Simulation summary

At the DFT (LDA) level, Al2CuGeO6 (space group P-3m1) (remark: doubtful: it includes the strain energy of another functional's geometry) shows a formation energy per atom of -2.21 eV atom⁻¹.
At the HSE06+SOC level, Al2GeTe4 (space group I-4) shows an intrinsic conductivity normalised by the relaxation time τ at 600 K of 0.0021 ×10¹⁸ per Ω m s and an intrinsic conductivity normalised by the relaxation time τ at 900 K of 0.063 ×10¹⁸ per Ω m s.
At the r²SCAN+rVV10 level, P63/mmc Ru(0001) on P63mc GaN(10-10) (remark: this method failed a lab check: work of separation) shows a work per unit area to separate the interface into two free surfaces of 2.60 J/m^2.
According to r²SCAN+U, SrMgVF6 (space group C2/c) has an average volume per atom of 12.7 A^3/atom.